Q: What does PET-OMat-S (machine-learned potential) give for CdMnS$_2$ (space group C2/m)?
A: The unit cell volume (Z = 2) is 154.3 Å³ and the volume per atom is 19.29 Å³.